With LDA, we obtain for MgZnY in #189 a unit-cell volume (9 atoms) of 199.2 Å³. With PBEsol, we obtain for Cu₂ZnSiS₃Te in #8 a unit-cell volume of 310.0 Å³ and a number of formula units Z of 2. With r2SCAN, we obtain for SnGe in #194 a unit-cell volume of 96.32 Å³ and a number of formula units Z of 2. Calculations on Na₂LiTl₂Br₅ in #12 with r²SCAN+SOC yield a unit-cell volume of 595.4 Å³, a number of atoms in the cell of 20 and a volume per atom of 29.77 Å³. Calculations on SiSn in #225 with GFN1-xTB (tight binding) yield a unit-cell volume (8 atoms) of 157.1 Å³ and a volume per atom of 19.64 Å³. With r2SCAN, we obtain for Pd4Se in P-421c a unit-cell volume of 158.2 Å³ and a number of atoms in the cell of 10. With HSE06, we obtain for BeCd₂HgS₄ in #121 a unit-cell volume (16 atoms) of 354.6 Å³. Calculations on SrLaInS₄ in #62 with r2SCAN yield a unit-cell volume (28 atoms) of 685.7 Å³ and a volume per atom of 24.49 Å³. With r2SCAN, we obtain for InAl₃P₂As₂ in #156 a unit-cell volume of 183.7 Å³ and a number of formula units Z of 1. Calculations on TaVSe₅ in #107 with PET-MAD-S 1.6 (machine-learned potential) yield a unit-cell volume of 517.4 Å³, a number of atoms in the cell of 14 and a volume per atom of 36.96 Å³. Calculations on Sc3Pd2Al3Si in P-62m with HSE06 yield a unit-cell volume (Z = 1) of 158.4 Å³. With r2SCAN, we obtain for Ra₂PdO₃ in #71 a unit-cell volume of 226.4 Å³, a number of formula units Z of 2 and a volume per atom of 18.87 Å³. With LDA, we obtain for ZnSnF₆ in #149 a unit-cell volume of 95.35 Å³ and a number of atoms in the cell of 8. With r2SCAN, we obtain for WAl₅ in #182 a unit-cell volume of 181.3 Å³ and a number of formula units Z of 2. Calculations on Mo₄CuGeC₂ in #187 with r²SCAN+SOC yield a unit-cell volume of 104.2 Å³ and a number of atoms in the cell of 8. With PBEsol, we obtain for AgIn in #38 a unit-cell volume (12 atoms) of 256.8 Å³ and a volume per atom of 21.40 Å³. With r²SCAN+rVV10, we obtain for Y₂Br₃ in #12 a unit-cell volume (20 atoms) of 589.6 Å³ and a volume per atom of 29.48 Å³. Calculations on Zn₃Se₂Te in #22 with OFR2 yield a unit-cell volume of 577.1 Å³, a number of atoms in the cell of 24 and a volume per atom of 24.05 Å³. With r²SCAN+rVV10, we obtain for TlSe in #194 a unit-cell volume (8 atoms) of 214.2 Å³. With r2SCAN, we obtain for CeCoIn₅ in #123 a unit-cell volume (7 atoms) of 160.8 Å³. Calculations on Ca₂MgZn₃ in #166 with r²SCAN+rVV10 yield a unit-cell volume (hexagonal axes) of 381.8 Å³, a number of atoms in the cell of 18 and a volume per atom of 21.21 Å³. With HSE03, we obtain for AgCoZnGa in #216 a unit-cell volume of 237.2 Å³ and a number of atoms in the cell of 16. Calculations on Zr3GaC in Cmcm with SevenNet-0 (machine-learned potential) yield a unit-cell volume (20 atoms) of 359.7 Å³. With r2SCAN, we obtain for Fe₅Ga₃Ge₂ in #123 a unit-cell volume of 134.3 Å³ and a number of atoms in the cell of 10.